At the r²SCAN+rVV10 with HSE06 band edges level, F-43m CdSe(110) on P41212 SiO2(100) shows a valence band offset of the film with respect to the substrate of 3.27 eV and a conduction band offset of the film with respect to the substrate of -2.89 eV.
According to r²SCAN+rVV10 with HSE06 band edges, the GeSe(100) (Pnma)/6H SiC(10-10) interface has a valence band offset of the film with respect to the substrate of 0.816 eV and a conduction band offset of the film with respect to the substrate of -0.766 eV.
At the r²SCAN+rVV10 with HSE06 band edges level, the Li<sub>2</sub>PdO<sub>2</sub>(001) (Immm)/BaTe(100) (Fm-3m) interface shows a valence band offset of the film with respect to the substrate of -1.17 eV and a conduction band offset of the film with respect to the substrate of 0.0315 eV.
At the r²SCAN+rVV10 with HSE06 band edges level, the CuGaS<sub>2</sub>(110) (I-42d)/Si<sub>3</sub>Ge(112) (P-4m2) [diamond structure (110)] interface (remark: not checked against measurements) shows a valence band offset of the film with respect to the substrate of -0.91 eV and a conduction band offset of the film with respect to the substrate of 0.45 eV.
According to r²SCAN+rVV10 with HSE06 band edges, Pm-3m KMgF3(100) on Fm-3m CaS(100), fit 2 has a valence band offset of the film with respect to the substrate of -3.98 eV and a conduction band offset of the film with respect to the substrate of 2.42 eV.
At the r²SCAN+rVV10 with HSE06 band edges level, Fm-3m HfO2(110) on Amm2 BaTiO3(010) shows a valence band offset of the film with respect to the substrate of 0.37 eV and a conduction band offset of the film with respect to the substrate of 2.29 eV.
At the r²SCAN+rVV10 with HSE06 band edges level, the TiO<sub>2</sub>(112) (I4<sub>1</sub>/amd)/Bi<sub>2</sub>Te<sub>3</sub>(0001) (R-3m) interface shows a valence band offset of the film with respect to the substrate of -2.94 eV and a conduction band offset of the film with respect to the substrate of 0.394 eV.
At the r²SCAN+rVV10 with HSE06 band edges level, the Bi<sub>4</sub>Ge<sub>3</sub>O<sub>12</sub>(110) (I-43d)/ZnTiO<sub>3</sub>(10-14) (R-3) interface shows a valence band offset of the film with respect to the substrate of 0.44 eV.
According to r²SCAN+rVV10 with HSE06 band edges, the Fm-3m Cs2PtCl6 (111)/Fm-3m SnF3 (111) heterojunction has a valence band offset of the film with respect to the substrate of -0.36 eV and a conduction band offset of the film with respect to the substrate of -1.18 eV.
According to r²SCAN+rVV10 with HSE06 band edges, the AgBr(110) (Fm-3m)/Zn<sub>2</sub>SnO<sub>4</sub>(001) (Imma) [spinel (100)] interface has a valence band offset of the film with respect to the substrate of 1.41 eV and a conduction band offset of the film with respect to the substrate of 0.538 eV.
According to r²SCAN+rVV10 with dielectric-dependent hybrid r²SCAN band edges, F-43m AlP(111)B on F-43m AlAs(111)A, fit 3 (remark: not checked against measurements) has a valence band offset of the film with respect to the substrate of -0.68 eV and a conduction band offset of the film with respect to the substrate of -0.37 eV.
At the r²SCAN+rVV10 with HSE06 band edges level, R-3m KLaS2(0001) on R-3m YOF(0001) shows a valence band offset of the film with respect to the substrate of 3.87 eV and a conduction band offset of the film with respect to the substrate of 0.658 eV.
At the r²SCAN+rVV10 with HSE06 band edges level, the SiO<sub>2</sub>(100) (P4<sub>1</sub>2<sub>1</sub>2)/AlP(110) (F-43m) interface shows a valence band offset of the film with respect to the substrate of -3.13 eV and a conduction band offset of the film with respect to the substrate of 2.16 eV.
According to r²SCAN+rVV10 with HSE06 band edges, the TiS<sub>2</sub>(0001) (P-3m1)/RbTbS<sub>2</sub>(0001) (R-3m) interface (remark: 4f levels left out) has a valence band offset of the film with respect to the substrate of -0.24 eV and a conduction band offset of the film with respect to the substrate of -2.75 eV.
At the r²SCAN+rVV10 with HSE06 band edges level, the Cu<sub>3</sub>NbSe<sub>4</sub>(110) (P-43m)/CuInS<sub>2</sub>(110) (I-42d) interface shows a valence band offset of the film with respect to the substrate of 0.242 eV and a conduction band offset of the film with respect to the substrate of 1.20 eV.
According to r²SCAN+rVV10 with HSE06 band edges, the KCl(100) (Fm-3m)/KCuO<sub>2</sub>(010) (Cmcm) interface has a valence band offset of the film with respect to the substrate of -1.38 eV and a conduction band offset of the film with respect to the substrate of 2.27 eV.
At the r²SCAN+rVV10 with HSE06 band edges level, the As<sub>2</sub>Te<sub>3</sub>(001) (C2/m)/CaBr<sub>2</sub>(100) (Pnnm) interface shows a valence band offset of the film with respect to the substrate of 3.33 eV and a conduction band offset of the film with respect to the substrate of -1.89 eV.
At the r²SCAN+rVV10 with HSE06 band edges level, the BeS(110) (F-43m)/CaF<sub>2</sub>(111) (Fm-3m) interface shows a valence band offset of the film with respect to the substrate of 4.60 eV and a conduction band offset of the film with respect to the substrate of -0.82 eV.
At the r²SCAN+rVV10 with HSE06 band edges level, the TlErS<sub>2</sub>(0001) (R-3m)/Pb<sub>3</sub>O<sub>4</sub>(110) (Pbam) interface (remark: 4f levels left out) shows a valence band offset of the film with respect to the substrate of 1.46 eV and a conduction band offset of the film with respect to the substrate of 1.53 eV.
According to r²SCAN+rVV10 with HSE06 band edges, the AlInAs<sub>2</sub>(112) (P-4m2) [zincblende (110)]/InGaP<sub>2</sub>(112) (P-4m2) [zincblende (110)] interface, coincidence cell 2 (remark: not checked against measurements) has a valence band offset of the film with respect to the substrate of 0.27 eV and a conduction band offset of the film with respect to the substrate of -0.11 eV.
At the r²SCAN+rVV10 with HSE06 band edges level, the SrCl<sub>2</sub>(111) (Fm-3m)/MgB<sub>4</sub>(100) (Pnma) interface shows a valence band offset of the film with respect to the substrate of -4.64 eV and a conduction band offset of the film with respect to the substrate of 1.33 eV.
At the r²SCAN+rVV10 with HSE06 band edges level, the BaO(100) (Fm-3m)/MgAl<sub>2</sub>Se<sub>4</sub>(0001) (R-3m) interface shows a valence band offset of the film with respect to the substrate of 0.959 eV and a conduction band offset of the film with respect to the substrate of 2.23 eV.
According to r²SCAN+rVV10 with HSE06 band edges, P-3m1 BaMg2P2(0001) on C2/c Bi2Se3O10(110) has a valence band offset of the film with respect to the substrate of 3.01 eV.
At the r²SCAN+rVV10 with HSE06 band edges level, the InAs(111)A (F-43m)/Sb<sub>2</sub>Te<sub>3</sub>(0001) (R-3m) interface shows a valence band offset of the film with respect to the substrate of 0.434 eV and a conduction band offset of the film with respect to the substrate of 0.513 eV.
At the r²SCAN+rVV10 with HSE06 band edges level, the LiCl(100) (Fm-3m)/K<sub>2</sub>PdCl<sub>4</sub>(201) (P4/mmm) interface, coincidence cell 2 shows a valence band offset of the film with respect to the substrate of -0.685 eV and a conduction band offset of the film with respect to the substrate of 4.16 eV.
According to r²SCAN+rVV10 with HSE06 band edges, the Ga<sub>2</sub>O<sub>3</sub>(0001) (R-3c)/PbS(111) (Fm-3m) interface has a valence band offset of the film with respect to the substrate of -3.54 eV.
At the r²SCAN+rVV10 with HSE06 band edges level, the Zn<sub>2</sub>V<sub>2</sub>O<sub>7</sub>(021) (C2/m)/HfS<sub>2</sub>(0001) (P-3m1) interface shows a valence band offset of the film with respect to the substrate of -2.01 eV and a conduction band offset of the film with respect to the substrate of -0.406 eV.
At the r²SCAN+rVV10 with HSE06 band edges level, the KBr(110) (Fm-3m)/CuGaSe<sub>2</sub>(110) (I-42d) interface shows a valence band offset of the film with respect to the substrate of -2.81 eV and a conduction band offset of the film with respect to the substrate of 1.34 eV.
According to r²SCAN+rVV10 with HSE06 band edges, the TiS<sub>2</sub>(0001) (P-3m1)/MgTe(10-10) (P6<sub>3</sub>mc) interface has a valence band offset of the film with respect to the substrate of 0.398 eV and a conduction band offset of the film with respect to the substrate of -2.10 eV.
At the r²SCAN+rVV10 with HSE06 band edges level, the GeSb<sub>2</sub>Te<sub>4</sub>(0001) (R-3m)/Cu<sub>2</sub>CdSiS<sub>4</sub>(010) (Pmn2<sub>1</sub>) interface shows a valence band offset of the film with respect to the substrate of 1.31 eV and a conduction band offset of the film with respect to the substrate of -0.823 eV.
According to r²SCAN+rVV10 with HSE06 band edges, the K<sub>2</sub>SiF<sub>6</sub>(111) (Fm-3m)/Ag<sub>2</sub>SO<sub>4</sub>(001) (Fddd) interface has a valence band offset of the film with respect to the substrate of -3.67 eV and a conduction band offset of the film with respect to the substrate of 3.37 eV.
At the r²SCAN+rVV10 with HSE06 band edges level, the Na<sub>2</sub>HgO<sub>2</sub>(001) (I4/mmm)/InSe(0001) (P6<sub>3</sub>/mmc) interface shows a valence band offset of the film with respect to the substrate of 0.617 eV and a conduction band offset of the film with respect to the substrate of 2.29 eV.